{"formula": "Rh5Ta2Ge", "sg": "Pbam, #55", "xc": "r2SCAN", "energy above hull [meV/atom]": 13, "cohesive energy [eV/atom]": 6.49, "states at Fermi level [per eV per atom]": 0.66, "unenhanced Sommerfeld coefficient [mJ/(mol K²)]": 12.40, "density [g/cm³]": 13.48, "formation energy with spin-orbit coupling [eV/atom]": -0.622}
{"formula": "V4Rh2Pt3", "sg": "C2/m", "xc": "r2SCAN", "energy above hull [meV/atom]": 111, "cohesive energy [eV/atom]": 5.66, "states at Fermi level [per eV per atom]": 0.76, "unenhanced Sommerfeld coefficient [mJ/(mol K²)]": 16.20, "density [g/cm³]": 12.93, "formation energy with spin-orbit coupling [eV/atom]": -0.481}
{"formula": "SnAg2SbSe4", "sg": "I4/mmm, #139", "xc": "r2SCAN+rVV10", "energy above hull [meV/atom]": 67, "cohesive energy [eV/atom]": 3.15, "states at Fermi level [per eV per atom]": 0.40, "unenhanced Sommerfeld coefficient [mJ/(mol K²)]": 7.60, "density [g/cm³]": 6.94, "formation energy with spin-orbit coupling [eV/atom]": -0.223}
{"formula": "In3AuSc6", "sg": "P2_1/m, #11", "xc": "r2SCAN", "energy above hull [meV/atom]": 63, "cohesive energy [eV/atom]": 4.00, "states at Fermi level [per eV per atom]": 0.55, "unenhanced Sommerfeld coefficient [mJ/(mol K²)]": 12.9, "density [g/cm³]": 6.04, "formation energy with spin-orbit coupling [eV/atom]": -0.530}